SmZrF₇ (No. 14) / r²SCAN shifted to the HSE06 gap / refractive index n (λ → ∞): 1.48 / ε∞: 2.20 / n(589 nm): 1.49 / optical birefringence (λ → ∞): 0.011 / optical birefringence at 589 nm: 0.011 / constringence: 82
Ti₂FeNiSb₂ (No. 160) / r²SCAN shifted to the HSE06 gap / refractive index n (λ → ∞): 4.26 / ε∞: 18.2 / n(589 nm): 6.69 / optical birefringence (λ → ∞): 0.015 / optical birefringence at 589 nm: 0.065 / lowest photon energy with direct absorption coefficient α_dir ≥ 1 μm⁻¹: 1.70 eV
C₂₄H₁₀N₂Na₂O₁₈Zn₄ (No. 12) / r²SCAN+rVV10 shifted to the HSE06 gap / refractive index n (λ → ∞): 1.75 / ε∞: 3.07 / n(589 nm): 1.79 / optical birefringence (λ → ∞): 0.265 / optical birefringence at 589 nm: 0.304 / constringence: 24
BaTe (P63/mmc) / r²SCAN+rVV10 shifted to the HSE06 gap / refractive index n (λ → ∞): 2.31 / ε∞: 5.35 / n(589 nm): 2.51 / optical birefringence (λ → ∞): 0.042 / optical birefringence at 589 nm: 0.029 / lowest photon energy with direct absorption coefficient α_dir ≥ 1 μm⁻¹: 2.80 eV [experiment: BaTe (cubic, Fm-3m): refractive index 2.44 (at 589 nm, 298 K); BaTe (rock-salt, Fm-3m): electronic permittivity 5.3]
KNa₄CuO₂Te (No. 123) / r²SCAN shifted to the HSE06 gap / refractive index n (λ → ∞): 1.90 / ε∞: 3.60 / n(589 nm): 2.01 / optical birefringence (λ → ∞): 0.068 / optical birefringence at 589 nm: 0.079 / lowest photon energy with direct absorption coefficient α_dir ≥ 1 μm⁻¹: 2.64 eV
manganese(II) hexafluoroarsenate (No. 2) / r²SCAN+U+rVV10 shifted to the HSE06 gap / refractive index n (λ → ∞): 1.47 / ε∞: 2.17 / n(589 nm): 1.48 / optical birefringence (λ → ∞): 0.005 / optical birefringence at 589 nm: 0.005 / constringence: 76
RaAg₆F₁₂ (No. 166) / r²SCAN shifted to the HSE06 gap / refractive index n (λ → ∞): 4.20 / ε∞: 17.7 / optical birefringence (λ → ∞): 3.383 / optical birefringence at 589 nm: 1.231 / lowest photon energy with direct absorption coefficient α_dir ≥ 1 μm⁻¹: 0.79 eV / calculated blueshift of the absorption onset from the bandgap: 0.06 eV
NaBa₂YTe₄ (No. 10) / r²SCAN+rVV10 shifted to the HSE06 gap / refractive index n (λ → ∞): 2.52 / ε∞: 6.33 / n(589 nm): 2.86 / optical birefringence (λ → ∞): 0.094 / optical birefringence at 589 nm: 0.191 / lowest photon energy with direct absorption coefficient α_dir ≥ 1 μm⁻¹: 2.43 eV
Y₄NiCr₃O₁₂ (No. 2) / r²SCAN+U shifted to the HSE06 gap / refractive index n (λ → ∞): 2.24 / ε∞: 5.01 / n(589 nm): 2.17 / optical birefringence (λ → ∞): 0.189 / optical birefringence at 589 nm: 0.384 / lowest photon energy with direct absorption coefficient α_dir ≥ 1 μm⁻¹: 1.59 eV
BiNpO₄(OH)₂ (No. 2) / r²SCAN shifted to the HSE06 gap / refractive index n (λ → ∞): 2.22 / ε∞: 4.92 / n(589 nm): 2.35 / optical birefringence (λ → ∞): 0.375 / optical birefringence at 589 nm: 0.460 / lowest photon energy with direct absorption coefficient α_dir ≥ 1 μm⁻¹: 3.02 eV
Cs₂Sc₂PaSe₆ (No. 12) / r²SCAN+rVV10 shifted to the HSE06 gap / refractive index n (λ → ∞): 2.26 / ε∞: 5.09 / n(589 nm): 2.36 / optical birefringence (λ → ∞): 0.183 / optical birefringence at 589 nm: 0.229 / lowest photon energy with direct absorption coefficient α_dir ≥ 1 μm⁻¹: 1.86 eV
perovskite ErVO₃ / r²SCAN+U shifted to the HSE06 gap / refractive index n (λ → ∞): 2.12 / ε∞: 4.50 / n(589 nm): 2.18
MgCo₅MnO₁₂ (No. 1) / r²SCAN+U+rVV10 shifted to the HSE06 gap / refractive index n (λ → ∞): 2.58 / ε∞: 6.66 / n(589 nm): 2.85 / optical birefringence (λ → ∞): 0.513 / optical birefringence at 589 nm: 0.660 / lowest photon energy with direct absorption coefficient α_dir ≥ 1 μm⁻¹: 2.63 eV
cubic perovskite cesium trichlorostannate / r²SCAN shifted to the HSE06 gap+SOC / refractive index n (λ → ∞): 2.27 / ε∞: 5.17 / n(589 nm): 2.39 / lowest photon energy with direct absorption coefficient α_dir ≥ 1 μm⁻¹: 0.94 eV / calculated blueshift of the absorption onset from the bandgap: 0.15 eV / lowest photon energy with direct absorption coefficient α_dir ≥ 10 μm⁻¹: 2.20 eV
AgIBr4 (C2/c) / r²SCAN+rVV10 shifted to the HSE06 gap / refractive index n (λ → ∞): 2.46 / ε∞: 6.06 / n(589 nm): 2.84 / optical birefringence (λ → ∞): 0.907 / optical birefringence at 589 nm: 1.323 / lowest photon energy with direct absorption coefficient α_dir ≥ 1 μm⁻¹: 2.47 eV
Rb3KTl2I6 (C2/m) / r²SCAN shifted to the HSE06 gap+SOC / refractive index n (λ → ∞): 1.92 / ε∞: 3.67 / n(589 nm): 2.00 / optical birefringence (λ → ∞): 0.015 / optical birefringence at 589 nm: 0.020 / constringence: 15
C4H6B12Cs2I12N2 (C2/m) / r²SCAN+rVV10 shifted to the HSE06 gap / refractive index n (λ → ∞): 1.94 / ε∞: 3.76 / n(589 nm): 1.99 / optical birefringence (λ → ∞): 0.037 / optical birefringence at 589 nm: 0.038 / constringence: 25
Na₂LiNpCl₈ (No. 10) / r²SCAN+rVV10 shifted to the HSE06 gap / refractive index n (λ → ∞): 1.93 / ε∞: 3.72 / n(589 nm): 1.79 / optical birefringence (λ → ∞): 0.132 / optical birefringence at 589 nm: 0.213 / lowest photon energy with direct absorption coefficient α_dir ≥ 1 μm⁻¹: 1.45 eV
sodium cadmium sulfate (No. 15) / r²SCAN shifted to the HSE06 gap / refractive index n (λ → ∞): 1.60 / ε∞: 2.56 / n(589 nm): 1.61 / optical birefringence (λ → ∞): 0.019 / optical birefringence at 589 nm: 0.020 / constringence: 75
Y3Fe2Ga3O12 (Ia-3d) / r²SCAN+U shifted to the HSE06 gap / refractive index n (λ → ∞): 1.97 / ε∞: 3.87 / n(589 nm): 2.01 / constringence: 31 / lowest photon energy with direct absorption coefficient α_dir ≥ 1 μm⁻¹: 4.17 eV / calculated blueshift of the absorption onset from the bandgap: 0.11 eV
FrYMnSe₃ (No. 63) / r²SCAN+rVV10 shifted to the HSE06 gap / refractive index n (λ → ∞): 2.27 / ε∞: 5.13 / n(589 nm): 2.40 / optical birefringence (λ → ∞): 0.158 / optical birefringence at 589 nm: 0.228 / constringence: 11
C₁₄H₁₀IN (No. 9) / r²SCAN+rVV10 shifted to the HSE06 gap / refractive index n (λ → ∞): 1.88 / ε∞: 3.52 / n(589 nm): 1.94 / optical birefringence (λ → ∞): 0.230 / optical birefringence at 589 nm: 0.273 / constringence: 17
Li3ReH8 (I-42m) / r²SCAN shifted to the HSE06 gap / refractive index n (λ → ∞): 2.01 / ε∞: 4.02 / n(589 nm): 2.05 / optical birefringence (λ → ∞): 0.035 / optical birefringence at 589 nm: 0.035 / constringence: 32
FeMoF₅ (No. 15) / r²SCAN+U shifted to the HSE06 gap / refractive index n (λ → ∞): 1.56 / ε∞: 2.42 / n(589 nm): 1.57 / optical birefringence (λ → ∞): 0.029 / optical birefringence at 589 nm: 0.033 / constringence: 45